K4BeAs2 (space group R-3m, No. 166) by r2SCAN+rVV10 -> phonon entropy at 50 K 49.0 J/(mol K), phonon entropy at 100 K 122.5 J/(mol K), phonon entropy at 200 K 220.5 J/(mol K), phonon entropy at 298 K 284.2 J/(mol K), phonon entropy at 600 K 401.1 J/(mol K), phonon entropy at 1000 K 489.3 J/(mol K)
Mg2VPd8 (space group C2/m, No. 12) by DFT-r2SCAN -> E_above_hull 48 meV/atom, cohesive energy (E_coh) 4.12 eV atom⁻¹, N(E_F) 0.55 per eV per atom, Sommerfeld constant without mass enhancement 14.3 mJ/(mol K²), density ρ 9.52 g cm⁻³
Ni13In9 with 6 of 13 Ni atoms replaced by Pd by DFT-r2SCAN -> relative formation volume ΔV_f/V_elements -12.6 %, enthalpy of formation -0.330 eV/atom, ΔE vs. competing phases 0.053 eV/atom
ZnPdF6 (space group R-3, No. 148) by DFT-r2SCAN -> constant-volume heat capacity at 50 K 28.8 J/(mol K), constant-volume heat capacity at 100 K 77.6 J/(mol K), constant-volume heat capacity at 200 K 136.0 J/(mol K), constant-volume heat capacity at 298 K 163.2 J/(mol K), constant-volume heat capacity at 600 K 188.8 J/(mol K), constant-volume heat capacity at 1000 K 195.2 J/(mol K)
KAgNpS3 (space group Cmcm, No. 63) by DFT-r2SCAN -> constant-volume heat capacity at 50 K 52.8 J/(mol K), constant-volume heat capacity at 100 K 97.8 J/(mol K), constant-volume heat capacity at 200 K 131.4 J/(mol K), constant-volume heat capacity at 298 K 141.0 J/(mol K), constant-volume heat capacity at 600 K 147.6 J/(mol K), constant-volume heat capacity at 1000 K 148.8 J/(mol K)
Ni2CuIn (space group P4/mmm, No. 123) by DFT-r2SCAN -> lowest q = 0 optical phonon frequency ν_opt (minus sign if imaginary) 128.8 cm⁻¹, average linear thermal expansion coefficient at room temperature 13.39 ppm/°C, mode-averaged Grüneisen parameter at room temperature 2.123, C_p(300 K) 97.84 J/(mol K), third-law entropy at 298.15 K 133.28 J/(mol K)
Sr3PdCu3 (space group C2/m, No. 12) by DFT-r2SCAN -> E_above_hull 51 meV/atom, cohesive energy (E_coh) 3.21 eV atom⁻¹, N(E_F) 0.41 per eV per atom, Sommerfeld constant without mass enhancement 6.79 mJ/(mol K²), density ρ 5.16 g cm⁻³
V3Mo3Sb2 (space group R32) by PBEsol+DMFT -> electronic heat capacity coefficient 15.856 mJ/(mol K²)
LaRuGa (space group C2/m, No. 12) by DFT-r2SCAN -> E_above_hull 58 meV/atom, cohesive energy (E_coh) 4.90 eV atom⁻¹, N(E_F) 0.62 per eV per atom, Sommerfeld constant without mass enhancement 4.35 mJ/(mol K²), density ρ 7.88 g cm⁻³
MnN (space group I4/m), (110) surface, 15.8 Å film by PBEsol+DMFT -> electronic heat capacity coefficient 6.252 mJ/(mol K²)
CaY2CSb (space group P4/mmm, No. 123) by DFT-r2SCAN -> E_above_hull 87 meV/atom, cohesive energy (E_coh) 4.85 eV atom⁻¹, N(E_F) 0.39 per eV per atom, Sommerfeld constant without mass enhancement 4.60 mJ/(mol K²), density ρ 4.97 g cm⁻³, formation energy E_f calculated with spin–orbit coupling (SOC) -0.752 eV atom⁻¹
Na3Li2IrO6 (space group C2/m, No. 12) by DFT-r2SCAN -> E_above_hull 12 meV/atom, cohesive energy (E_coh) 4.06 eV atom⁻¹, N(E_F) 0.43 per eV per atom, Sommerfeld constant without mass enhancement 12.1 mJ/(mol K²), density ρ 4.96 g cm⁻³, formation energy E_f calculated with spin–orbit coupling (SOC) -1.524 eV atom⁻¹
BaAu3In4 (space group P4/mmm, No. 123) by DFT-r2SCAN -> E_above_hull 0.0 meV/atom, cohesive energy (E_coh) 3.28 eV atom⁻¹, N(E_F) 0.38 per eV per atom, Sommerfeld constant without mass enhancement 7.20 mJ/(mol K²), density ρ 9.77 g cm⁻³, formation energy E_f calculated with spin–orbit coupling (SOC) -0.554 eV atom⁻¹
Rh2AlGa (space group R-3m), 2 + 2 superlattice by PBEsol+DMFT -> electronic heat capacity coefficient 2.964 mJ/(mol K²)
WRu2Cu (space group Fm-3m, No. 225) by PBEsol+DMFT -> electronic heat capacity coefficient 14.992 mJ/(mol K²)
Sr2TbCu2GaO7 (space group Ima2, No. 46) by DFT-r2SCAN -> phonon entropy at 50 K 22 J/(mol K), phonon entropy at 100 K 84 J/(mol K), phonon entropy at 200 K 208 J/(mol K), phonon entropy at 298 K 307 J/(mol K), phonon entropy at 600 K 510 J/(mol K), phonon entropy at 1000 K 670 J/(mol K)
Rb4ThO4 (space group C2/m, No. 12) by DFT-r2SCAN -> phonon entropy at 50 K 47.7 J/(mol K), phonon entropy at 100 K 120.6 J/(mol K), phonon entropy at 200 K 234.0 J/(mol K), phonon entropy at 298 K 313.2 J/(mol K), phonon entropy at 600 K 462.6 J/(mol K), phonon entropy at 1000 K 575.1 J/(mol K)
La4BiTe3 (space group I4/mmm, No. 139) by a learned potential, quasi-harmonic to first order, at constant pressure, without any electrons' part, on a structure that the potential relaxed and DFT didn't -> constant-pressure heat capacity at room temperature from a machine-learning potential 198.4 J/(mol K)
BaP5 (space group P2_1/m, No. 11) by r2SCAN+rVV10 -> E_above_hull 82 meV/atom, cohesive energy (E_coh) 3.84 eV atom⁻¹, N(E_F) 0.33 per eV per atom, Sommerfeld constant without mass enhancement 4.62 mJ/(mol K²), density ρ 3.34 g cm⁻³
ZnCrF6 (space group R-3) by r2SCAN+U -> constant-volume heat capacity at 50 K 28.8 J/(mol K), constant-volume heat capacity at 100 K 77.6 J/(mol K), constant-volume heat capacity at 200 K 136.8 J/(mol K), constant-volume heat capacity at 298 K 164.0 J/(mol K), constant-volume heat capacity at 600 K 188.8 J/(mol K), constant-volume heat capacity at 1000 K 195.2 J/(mol K)
AmMg2H6 (space group P4/mmm, No. 123) by DFT-r2SCAN -> E_above_hull 0.0 meV/atom, cohesive energy (E_coh) 2.57 eV atom⁻¹, N(E_F) 0.03 per eV per atom, Sommerfeld constant without mass enhancement 0.63 mJ/(mol K²), density ρ 4.56 g cm⁻³, formation energy E_f calculated with spin–orbit coupling (SOC) -0.370 eV atom⁻¹
Ca2Mg2Al15 (space group R-3m, No. 166) by DFT-r2SCAN -> E_above_hull 19 meV/atom, cohesive energy (E_coh) 3.33 eV atom⁻¹, N(E_F) 0.35 per eV per atom, Sommerfeld constant without mass enhancement 15.8 mJ/(mol K²), density ρ 2.48 g cm⁻³
SrZn5 (space group Pnma, No. 62) by DFT-r2SCAN -> E_above_hull 0.0 meV/atom, cohesive energy (E_coh) 1.79 eV atom⁻¹, N(E_F) 0.39 per eV per atom, Sommerfeld constant without mass enhancement 5.46 mJ/(mol K²), density ρ 6.13 g cm⁻³
C2H6NiO6 (space group P21/c) by r2SCAN+U+rVV10 -> constant-volume heat capacity at 50 K 32 J/(mol K), constant-volume heat capacity at 100 K 84 J/(mol K), constant-volume heat capacity at 200 K 147 J/(mol K), constant-volume heat capacity at 298 K 184 J/(mol K), constant-volume heat capacity at 600 K 255 J/(mol K), constant-volume heat capacity at 1000 K 302 J/(mol K)